Calculated properties

## Sc6InSn [P4/mmm, tetragonal]
r²SCAN results
B0: 68 GPa

## Pt8SiB2 [C2/m]
r²SCAN results
platinum 5d occupation number per atom: 8.9
platinum 5d band centre (filled states only, Fermi level at zero): -3.72 eV
silicon 3p occupation number per atom: 2.7
silicon 3p band centre (filled states only, Fermi level at zero): -5.50 eV
boron 2p occupation number per atom: 2.5
boron 2p band centre (filled states only, Fermi level at zero): -5.67 eV

## BaFe2GeSe6 [P1, triclinic]
r²SCAN results
crystal density: 4.98 g/cc
energy relative to competing phases: 37 meV/atom
atomization energy per atom: 3.82 eV atom⁻¹

## BaAg2PuCl8 [P-1, triclinic]
HSE06 results
theoretical minimum direct band gap: 1.28 eV

## Ca2ZnBi2 [Cmc2_1, orthorhombic], electrons in the conduction band
HSE06+SOC results
Seebeck coefficient α for a doping density of 1e+18/cm³ at 300 K: -20 uV/K
Seebeck coefficient α for a doping density of 1e+19/cm³ at 300 K: -29 uV/K
Seebeck coefficient α for a doping density of 1e+20/cm³ at 300 K: -50 uV/K
Seebeck coefficient α for a doping density of 1e+21/cm³ at 300 K: -19 uV/K

## Ba2Zn2SnAs4 [C2/m, monoclinic]
r2SCAN+rVV10 results
EFG Vzz (Ba): -0.93 ×10²¹ V/m²
(Vxx − Vyy)/Vzz at the Ba site: 0.40
size of the Ba NMR quadrupolar coupling CQ: 5.31 MHz
Ba NQR frequency ν_NQR (highest line): 2.72 MHz
EFG Vzz (Zn): 4.07 ×10²¹ V/m²
(Vxx − Vyy)/Vzz at the Zn site: 0.63

## Hf(CN2)2 (hafnium carbodiimide) [Pbcn, orthorhombic]
Boltzmann equation in r2SCAN results
relative coherence contribution to the lattice thermal conductivity at 300 K (BTE, r2SCAN): 18.47 %
κL,max/κL,min at 300 K (r2SCAN, BTE): 1.92
lattice thermal conductivity along the least conductive direction at 300 K (BTE, r2SCAN): 1.44 W/(m K)
r2SCAN BTE mode-averaged phonon linewidth normalized by frequency at 300 K: 3.59 %
average κL (r2SCAN, 300 K): 1.9 W/(m K)

## Li3VO4·8H2O [P1, triclinic]
r2SCAN+rVV10 results
average Bader volume per Li atom: 3.1 Å³
average Bader volume per V atom: 7.7 Å³
average Bader volume per O atom: 18.8 Å³
average Bader volume per H atom: 1.6 Å³

## 6H-Ba4Ta2O9 [P6_3/m, hexagonal], K_Ba, site 4f at 1/3 2/3 0.13
HSE06 results
(+/−) defect level above the top of the valence band: 1.05 eV
(+/−) defect level below the bottom of the conduction band: 4.54 eV

## CrAu4 [I4/m, tetragonal], at 300 K
r²SCAN results
frequency at 50% cumulative lattice thermal conductivity: 40 cm-1
frequency at 90% cumulative lattice thermal conductivity: 86 cm-1

## Zn4Ti3Ge3O16 [P1, triclinic]
r²SCAN results
energy relative to competing phases: 45 meV/atom

## Pd5Ag2Au4 [P-1, triclinic]
r²SCAN results
theoretical band gap with SOC: 0.00 eV

## Nb2MoRu [Fm-3m]
HSE06 results
theoretical energy band gap: 0.0 eV

## Ca2YSbO6 [R-3, rhombohedral], at 300 K
r²SCAN results
cubic anharmonic force as a percentage of the harmonic force at classical thermal displacements: 14
percent of heat-carrying phonon scattering due to four-phonon processes: 12
percentage of lattice thermal conductivity from wave-like tunnelling: 13

## C8H8CdN4S2 [C2/c, monoclinic]
r2SCAN+rVV10 results
average Bader volume per Cd atom: 15.5 Å³
average Bader volume per C atom: 11.0 Å³
average Bader volume per N atom: 16.5 Å³
average Bader volume per H atom: 5.1 Å³
average Bader volume per S atom: 30.7 Å³

## Sc3Cu2Ga [P-3m1, trigonal]
r²SCAN results
E_f: -0.4 eV atom⁻¹

## Zr2TiSb [P4/mmm, tetragonal]
r²SCAN results
volume: 21 Å³ per atom

## stannite Cu2CdGeSe4 [I-42m], F on Se's site
r2SCAN with HSE06 band edges results
remark: further charges may be stable
(+/−) defect level above the top of the valence band: 0.78 eV
(+/−) defect level below the bottom of the conduction band: 0.07 eV

## ScNi4Si [Cmmm, orthorhombic]
r²SCAN results
E_f: -0.6 eV atom⁻¹

## Sn4C3Ge [I-42m, tetragonal]
GGA-PBEsol results
E_f: 0.7 eV atom⁻¹

## Cu2Te3 [C2/m, monoclinic]
r2SCAN+rVV10 results
Drude plasma energy ħΩ_p: 4.00 eV
vF,rms: 6.02 ×10⁵ m/s
ρλ: 20.0 ×10⁻¹⁶ Ω m²
lowest free-carrier plasma energy: 3.23 eV
max. plasma freq.: 4.38 eV
resistivity scaling figure of merit ρλ for the best axis: 17.3 ×10⁻¹⁶ Ω m²

## C12H14Cl2N2Sn [P2_1/c, monoclinic]
r2SCAN+rVV10 results
EFG Vzz (N): -6.34 ×10²¹ V/m²
(Vxx − Vyy)/Vzz at the N site: 0.17
size of the N NMR quadrupolar coupling CQ: 3.14 MHz
N NQR frequency ν_NQR (highest line): 2.49 MHz
EFG Vzz (Sn): -52.0 ×10²¹ V/m²
(Vxx − Vyy)/Vzz at the Sn site: 0.05

## Sc2FeAlC [P4/mmm, tetragonal], at 12 GPa
r²SCAN results
density of states within about 0.2 eV of the Fermi energy: 0.447 states/eV per atom

## ordered Sn0.5Si0.5O2 [P2/c, monoclinic]
LDA results
theoretical energy band gap: 2.6 eV

## RhPdZn2 [P4/mmm, tetragonal]
r²SCAN results
interband contribution to ε2 at 0.5 eV: 15
interband contribution to ε2 at 0.75 eV: 18
interband contribution to ε2 at 1 eV: 19
interband contribution to ε2 at 1.25 eV: 21
interband contribution to ε2 at 1.5 eV: 24
interband contribution to ε2 at 2 eV: 18

## Y4ZnIn [P4/mmm]
r²SCAN results
remark: metallic, and in good metals electrons carry most of the heat
bulk modulus divided by modulus of rigidity: 1.52
longitudinal speed of sound: 4.31 km/s
transverse acoustic velocity: 2.55 km/s
average speed of sound: 2.82 km/s
TD: 277 K
κ_min: 0.57 W/(m K)

## K3Sr2NpSe6 [C2/m]
r2SCAN+rVV10 results
volume: 31 Å³ per atom

## Sc2Ru3Pt [R-3m, rhombohedral]
GGA-PBEsol results
crystal density: 10.08 g/cc
avg. NN distance rNN: 2.698 angstrom
lattice parameter along the a axis: 5.064 angstrom
unit-cell parameter c: 13.08 angstrom
average of the 16 shortest interatomic distances from the Sc site: 3.058 angstrom

## YLuO3 [Pnma, orthorhombic], +3% biaxial strain in the (100) plane
HSE06 results
theoretical energy band gap: 5.7 eV

## K6CdTe4 [P63mc]
r²SCAN results
B0: 16 GPa

## Hf3TiSn4O12 [Pm]
HSE06 results
theoretical energy band gap: 3.5 eV

## ZrNbSi [Pnma]
r²SCAN results
reflectance at 450 nm: 48 %
reflectance at 550 nm: 52 %
reflectance at 633 nm: 53 %
reflectance at 650 nm: 53 %